First-principles data

r2SCAN predicts that BaYGe2 in Cmcm has a unit-cell volume of 446.4 Å³ and a number of formula units Z of 4. SevenNet-0 (machine-learned potential) gives IrCoCuAl in F-43m a unit-cell volume of 203.7 Å³ and a number of formula units Z of 4. r²SCANh gives yttrium iron garnet (Y3Fe5O12) a unit-cell volume (160 atoms) of 1882 Å³. r²SCAN+rVV10 predicts that CsNaSn2Br6 in R3 has a unit-cell volume (hexagonal axes) of 1095 Å³, a number of formula units Z of 3 and a volume per atom of 36.50 Å³.